## rock-salt indium arsenide (Fm-3m)
PET-MAD-S 1.6 (machine-learned potential) results
cell volume V: 183.8 Å³
number of formula units Z: 4

## MgCdZn2Si3As6S (P1)
r2SCANh results
conventional cell volume: 312.9 Å³
number of formula units Z: 1

## Ti$_2$CoH$_2$ (I4/mmm)
PBEsol results
cell volume V: 92.53 Å³
number of formula units Z: 2
volume per atom: 9.253 Å³

## Y2Cu2O2(OH)SeS (P-3m1)
r2SCAN+D4 results
unit-cell volume (Z = 2): 301.8 Å³

## ZrNbF$_6$ (Fm-3m)
PBE results
volume of the conventional unit cell (Z = 4): 584.1 Å³

## Ba$_2$Cu$_2$SO$_3$ (Fmmm)
r2SCAN results
unit cell volume: 562.2 Å³
number of atoms in the cell: 32

## Ba2AuAs (Fm-3m)
BEEF-vdW results
unit cell volume (16 atoms): 526.2 Å³

## Ti2GaSi2 (C2/m)
PET-MAD-S 1.6 (machine-learned potential) results
cell volume V: 151.5 Å³
number of atoms in the cell: 10

## CaMg$_2$As$_2$ (P-3m1)
PBEsol results
volume of the conventional unit cell: 114.4 Å³
number of atoms in the cell: 5
volume per atom: 22.89 Å³

## La$_2$CuSi (Amm2)
HSE06 results
cell volume V: 207.7 Å³
number of formula units Z: 2
volume per atom: 25.96 Å³

## Ca$_4$BiAsN (Cmcm)
r2SCAN+rVV10 results
unit cell volume: 696.1 Å³
number of formula units Z: 4

## PbGa$_2$ (I4/mmm)
HSE06 results
unit cell volume (Z = 2): 137.6 Å³

## aluminum antimonide (F-43m)
PBEsol+D3 results
volume of the unit cell: 229.6 Å³
number of formula units Z: 4
volume per atom: 28.70 Å³

## TaCoSi (R-3m)
HISS+SOC results
volume of the conventional unit cell (hexagonal axes, 18 atoms): 265.8 Å³

## Ti2Ni6B (Fm-3m)
WC results
unit cell volume: 398.3 Å³
number of atoms in the cell: 36

## SrAu$_2$AgZn$_2$ (P-3m1)
PBEsol results
unit-cell volume: 120.1 Å³
number of atoms in the cell: 6

## AuClF (I-42d)
rev-vdW-DF2 results
cell volume (Z = 8): 502.8 Å³

## Sc5Hf (Amm2)
r2SCAN results
volume of the unit cell (Z = 2): 291.5 Å³

## Gd3Si2O8Br (Pnma)
r2SCAN results
cell volume: 793.0 Å³
number of formula units Z: 4

## Nb4TeS7 (P3m1)
r2SCAN+D3(BJ) results
conventional cell volume: 245.6 Å³
number of formula units Z: 1
volume per atom: 20.47 Å³

## HgV$_2$P$_4$O$_{14}$ (P-1)
AM05 results
remark: doubtful
unit-cell volume: 254.5 Å³
number of atoms in the cell: 21

## Zn$_2$Hg$_2$SeTe$_3$ (P3m1)
HSE06 results
cell volume V: 245.6 Å³
number of formula units Z: 1

## AuPd4 (I4/mmm)
r2SCAN results
volume of the conventional unit cell (10 atoms): 154.3 Å³
volume per atom: 15.43 Å³

## HfTi$_3$Cr$_2$Ir$_2$ (I4mm)
r2SCAN results
conventional cell volume: 237.4 Å³
number of formula units Z: 2